Simulation summary

hexagonal CoFe₃ in P6₃/mmc by r²SCAN -> cell volume (Z = 2) 93.92 Å³
Ba4Cd2Bi3As in Cm by PBE0 -> cell volume 765.5 Å³, number of atoms in the cell 20
hexagonal LiO in P63/mmc by GGA-PBE -> cell volume 66.35 Å³, number of atoms in the cell 8
monoclinic MoO₂Cl₂ in C2/m by r²SCAN -> cell volume (Z = 8) 882.4 Å³
rhombohedral LiAsF₆ in R3̄ by PET-OMAD-S (machine-learned potential) -> cell volume (hexagonal axes, Z = 3) 294.5 Å³
orthorhombic C₁₃H₆F₄O₄Se in P2₁2₁2₁ by HSE06+D3(BJ) -> cell volume (112 atoms) 1262 Å³
Zr2TiS4 in C2/m by GGA-PBEsol -> cell volume 255.8 Å³, number of formula units Z 2
marshite (CuI) by GFN1-xTB (tight binding) -> cell volume (8 atoms) 237.4 Å³
NbO-type WN by GGA-PBEsol -> cell volume (Z = 3) 68.30 Å³
orthorhombic RhCaO₃ in Cmcm by r²SCAN -> cell volume (Z = 4) 221.6 Å³, volume per atom 11.08 Å³
half-Heusler SnNiTh by SCAN -> cell volume (12 atoms) 278.4 Å³
trigonal Li₂Ge in P3̄m1 by GGA-PBEsol -> cell volume 43.98 Å³, number of atoms in the cell 3
rhombohedral TiK₆F₁₂ in R3̄ by r²SCAN -> cell volume (hexagonal axes, 57 atoms) 1065 Å³, volume per atom 18.68 Å³
cubic GaIn₃P₄ in P4̄3m by r²SCAN+rVV10 -> cell volume 192.4 Å³, number of formula units Z 1, volume per atom 24.05 Å³
hexagonal La₂B₃Br in P6̄m2 by r²SCAN -> cell volume 456.7 Å³, number of atoms in the cell 24
orthorhombic PtPdIrLa₂Ba in Cmcm by r²SCAN+rVV10 -> cell volume 622.3 Å³, number of formula units Z 4, volume per atom 25.93 Å³